Computed values

compound; space group; lab value; method; remark; result
orthorhombic LiKRb2Br4; Imma; -; r²SCAN+rVV10; -; "energy above the convex hull 67 meV atom⁻¹; energy of cohesion 3.12 eV atom⁻¹; theoretical density 3.31 g/cm³"
K3U2NpO9; P-3m1; -; r2SCAN; -; "energy above the convex hull 13 meV atom⁻¹; energy of cohesion 6.02 eV atom⁻¹; theoretical density 6.79 g/cm³; ΔH_f (incl. SOC) -3.155 eV atom⁻¹"
InNF; C2/m; -; r²SCAN+rVV10; -; "energy above the convex hull 143 meV atom⁻¹; energy of cohesion 3.97 eV atom⁻¹; theoretical density 3.93 g/cm³"
monoclinic PuEr2Cs2S6; C2/m; -; r²SCAN+rVV10; 4f levels left out; "energy above the convex hull 5 meV atom⁻¹; theoretical density 5.15 g/cm³; net magnetic moment excluding 4f moments 0.00 μB per formula unit"
ZnGaCrO4; Imma; -; r²SCAN+U; -; "energy above the convex hull 4 meV atom⁻¹; theoretical density 5.76 g/cm³"
orthorhombic Cs2SO4; -; density = 4.24 g/cm³ (288 to 298 K); r2SCAN; -; "energy above the convex hull 0.0 meV atom⁻¹; energy of cohesion 4.28 eV atom⁻¹; theoretical density 4.23 g/cm³"
monoclinic C12H12O2; P2_1/c; -; r²SCAN+rVV10; -; "energy above the convex hull 187 meV atom⁻¹; energy of cohesion 5.01 eV atom⁻¹; theoretical density 1.43 g/cm³"
C16H8F6O6S2; P-1; -; r²SCAN+rVV10; -; "energy above the convex hull 304 meV atom⁻¹; energy of cohesion 5.08 eV atom⁻¹; theoretical density 1.90 g/cm³"
rhombohedral Mn3Ag4O8; R32; -; r²SCAN+U; -; "energy above the convex hull 0.0 meV atom⁻¹; theoretical density 6.81 g/cm³"
CsNiPdF6; C2; -; r²SCAN+U; -; "energy above the convex hull 74 meV atom⁻¹; theoretical density 4.14 g/cm³"
orthorhombic CoAgF4; Cmmm; -; r²SCAN+U; -; "energy above the convex hull 27 meV atom⁻¹; theoretical density 4.86 g/cm³"
AgAuBr4; C2/c; -; r²SCAN+rVV10; -; "energy above the convex hull 0.0 meV atom⁻¹; energy of cohesion 2.44 eV atom⁻¹; theoretical density 6.28 g/cm³; ΔH_f (incl. SOC) -0.293 eV atom⁻¹"
PbTeO3; C2/c; PbTeO3 (cubic): density = 7.51 g/cm³ (X-ray density); r2SCAN; -; "energy above the convex hull 9 meV atom⁻¹; energy of cohesion 3.93 eV atom⁻¹; theoretical density 6.99 g/cm³; ΔH_f (incl. SOC) -1.135 eV atom⁻¹"
orthorhombic BaCsPO4; Pnma; -; r2SCAN; -; "energy above the convex hull 0.0 meV atom⁻¹; energy of cohesion 5.35 eV atom⁻¹; theoretical density 4.98 g/cm³"
triclinic Nd2CoS2O14Te2; P-1; -; r²SCAN+U; 4f levels left out; "energy above the convex hull 0.0 meV atom⁻¹; theoretical density 4.85 g/cm³; net magnetic moment excluding 4f moments 3 μB per formula unit; ΔH_f (incl. SOC) -2.115 eV atom⁻¹"
monoclinic UScO4; P2_1/c; -; r²SCAN+U; -; "energy above the convex hull 13 meV atom⁻¹; theoretical density 7.03 g/cm³"